r2SCAN gives ordered ZrSi0.75Ge0.25Te0.5Se0.5 (Fmm2) a unit cell volume of 1018 Å³ and a number of atoms in the cell of 48.
PET-MAD-S 1.6 (machine-learned potential) predicts that gamma-germanium nitride (Fd-3m) has a volume of the conventional unit cell (Z = 8) of 552.6 Å³.
PET-OMat-S (machine-learned potential) predicts that Ni6InPdSn3Sb (Pmm2) has a cell volume of 203.5 Å³, a number of formula units Z of 1 and a volume per atom of 16.96 Å³.
r2SCAN gives cubic silver molybdate a volume of the unit cell (56 atoms) of 803.6 Å³.
r2SCAN+rVV10 predicts that MgCl2·2H2O (C2/m) has a unit cell volume (18 atoms) of 218.7 Å³.
r2SCAN+rVV10 predicts that SnIrS4 (C2/m) has a volume of the conventional unit cell of 591.6 Å³ and a number of formula units Z of 4.
LDA predicts that SrAlGe (P-6m2) has a unit cell volume (3 atoms) of 71.43 Å³ and a volume per atom of 23.81 Å³.
PBEsol+D3(BJ)+U predicts that SmBi2O4Cl (P4/mmm) (remark: doubtful: the cell isn't fully relaxed) has a volume of the conventional unit cell (8 atoms) of 129.9 Å³ and a volume per atom of 16.24 Å³.
AM05 gives CaAuAlSi2 (I-4m2) a volume of the conventional unit cell of 184.1 Å³, a number of atoms in the cell of 10 and a volume per atom of 18.41 Å³.
HSE06+D3 gives Ti2Br3ClI2 (Pm) a unit-cell volume of 255.6 Å³, a number of atoms in the cell of 8 and a volume per atom of 31.95 Å³.
r2SCAN gives Sc2IrNi3 (R-3m) a volume of the conventional unit cell (hexagonal axes, Z = 3) of 255.0 Å³.
r2SCAN predicts that TiPd9Cu2 (P4/mmm) has a unit-cell volume of 172.6 Å³ and a number of formula units Z of 1.
r2SCAN gives Ruddlesden–Popper Sr3Ti2O7 (I4/mmm) a unit cell volume (Z = 2) of 309.8 Å³.
PET-OMAD-S (machine-learned potential) predicts that Ti4ZnRh (P4/nmm) has a unit cell volume of 183.5 Å³ and a number of formula units Z of 2.
PBEsol predicts that cubic Rb3Bi has a cell volume V of 708.4 Å³ and a number of atoms in the cell of 16.
r2SCAN predicts that Sr2Au3Ga4Sn (P-4m2) has a cell volume V of 220.2 Å³, a number of formula units Z of 1 and a volume per atom of 22.02 Å³.
r2SCAN+rVV10 gives C18H10F2N2O4 (P-1) a conventional cell volume of 359.6 Å³, a number of atoms in the cell of 36 and a volume per atom of 9.990 Å³.
HSE06 predicts that Ti2SiC (P4/mmm) has a unit cell volume of 52.30 Å³, a number of formula units Z of 1 and a volume per atom of 13.07 Å³.
r2SCAN predicts that In2Sn7 (P-31m) has a volume of the unit cell of 245.3 Å³, a number of formula units Z of 1 and a volume per atom of 27.26 Å³.
PET-OMAD-S (machine-learned potential) predicts that WMoRuIr5 (Pmm2) has a cell volume (Z = 1) of 113.5 Å³.
r2SCAN gives erbium monosilicide (Cmcm) a unit-cell volume of 166.6 Å³, a number of atoms in the cell of 8 and a volume per atom of 20.83 Å³.
r2SCAN predicts that Mg7H12F2 (P21/c) has a volume of the unit cell of 428.8 Å³, a number of formula units Z of 2 and a volume per atom of 10.21 Å³.
PET-OMAD-S (machine-learned potential) predicts that YTl (R-3m) has a volume of the unit cell (hexagonal axes, Z = 3) of 156.1 Å³.
MACE-MPA-0 (machine-learned potential) predicts that InAlN2 (P3m1) has a unit cell volume of 52.61 Å³ and a number of formula units Z of 1.
r2SCAN predicts that CdSnAsBi (I2_12_12_1) has a cell volume V (16 atoms) of 525.9 Å³.
MACE-MPA-0 (machine-learned potential) predicts that YbHg2P2 (P-3m1) has a volume of the conventional unit cell (5 atoms) of 114.0 Å³.
r2SCAN predicts that MnNi2RhN (P4/mmm) has a unit-cell volume (Z = 1) of 55.15 Å³.
MACE-MPA-0 (machine-learned potential) predicts that ordered ZnTe0.5Se0.25S0.25 (P-42m) has a cell volume of 206.5 Å³, a number of atoms in the cell of 8 and a volume per atom of 25.81 Å³.
HSEsol gives Sr21Bi8Br18 (Fm-3m) a unit cell volume (Z = 4) of 7505 Å³.
r2SCAN+rVV10 predicts that KCa7GaSn6Te7O42 (P3) has a cell volume V (Z = 1) of 857.6 Å³.
PBEsol gives Ba2NiGe2O7 (P-42_1m) a cell volume (Z = 2) of 384.7 Å³.
HSEsol gives Mg8AlSn7As16 (I-4) a unit cell volume of 1708 Å³, a number of formula units Z of 2 and a volume per atom of 26.68 Å³.